DFT results

Compound  Space group  Functional  Remark  Result
Hf2TiN (hafnium titanium nitride)  Cmmm, #65  HSE06 hybrid DFT  -  cell volume 131.4 Å³; number of formula units Z 2; volume per atom 16.42 Å³
As4Te3SeCl4  P1, #1  r²SCAN+D3(BJ)  -  unit cell volume 320.1 Å³; number of formula units Z 1; volume per atom 26.68 Å³
MnTe2  R-3m  r²SCAN+rVV10  -  cell volume V (hexagonal axes) 480.9 Å³; number of atoms in the cell 18; volume per atom 26.71 Å³
intermetallic LaPd4Sn2  I4/mcm, #140  r²SCAN+D3(BJ)-ATM  -  unit-cell volume 554.3 Å³; number of atoms in the cell 28
TiPbS2Se2  P3m1, #156  rev-vdW-DF2  -  volume of the unit cell (Z = 1) 139.4 Å³
Li7Nb9O18 (lithium niobium oxide)  Cm, #8  r2SCAN meta-GGA  -  volume of the conventional unit cell 716.7 Å³; number of formula units Z 2; volume per atom 10.54 Å³
Co3Si  P63/mmc  DFT (PBEsol)  -  unit cell volume (Z = 2) 80.80 Å³
Pt2NCl  P42  DFT (PBE)  -  unit cell volume 336.0 Å³; number of formula units Z 4; volume per atom 21.00 Å³
LaGaGe7 (lanthanum gallium germanide)  Amm2, #38  r2SCAN meta-GGA  -  volume of the conventional unit cell 420.1 Å³; number of formula units Z 2
Pb4SnSe2Te3  R3m  HSE06 hybrid DFT  -  volume of the unit cell (hexagonal axes, Z = 3) 958.2 Å³
Cd3TeSSe  Cm, #8  PBE+D3(BJ)  -  volume of the unit cell 712.4 Å³; number of atoms in the cell 24; volume per atom 29.68 Å³
intermetallic ZrNb2Cd  P42/mmc, #131  r2SCAN meta-GGA  -  volume of the unit cell (8 atoms) 156.3 Å³
Ga3NAs2  Imm2, #44  HSE06 hybrid DFT  -  cell volume V 220.4 Å³; number of formula units Z 2
cubic GeTe  Fm-3m  DFT-LDA  -  volume of the conventional unit cell 201.9 Å³; number of formula units Z 4
GeWTe3  P312  r²SCAN+rVV10  -  cell volume 1625 Å³; number of atoms in the cell 60; volume per atom 27.09 Å³
Pb2Si (lead silicide)  I-4m2, #119  DFT (PBEsol)  -  cell volume (Z = 4) 399.4 Å³
intermetallic La3Rh4Sn4  Immm, #71  BEEF-vdW  -  volume of the conventional unit cell 535.7 Å³; number of formula units Z 2; volume per atom 24.35 Å³
WMnGaC (tungsten manganese gallium carbide)  P-6m2, #187  r2SCAN meta-GGA  doubtful  unit cell volume 99.29 Å³; number of atoms in the cell 8
MoVS3Se  Cm, #8  rVV10  -  conventional cell volume (24 atoms) 452.7 Å³
Ti2Ru3Ga  P4/mmm  rVV10  -  cell volume 87.91 Å³; number of formula units Z 1; volume per atom 14.65 Å³
YMgO2F  R3m  r2SCAN meta-GGA  -  volume of the conventional unit cell (hexagonal axes, 15 atoms) 194.4 Å³
C3Sb4  C2/m, #12  r²SCAN+rVV10  -  unit cell volume (Z = 16) 2415 Å³; volume per atom 21.56 Å³
Mg2Ir5GaB2 (magnesium iridium gallium boride)  P4/mbm, #127  r2SCAN meta-GGA  -  volume of the conventional unit cell (20 atoms) 258.4 Å³
CsKMo2F6 (cesium potassium molybdenum fluoride)  F-43m, #216  r²SCAN+U  -  volume of the unit cell 763.6 Å³; number of formula units Z 4; volume per atom 19.09 Å³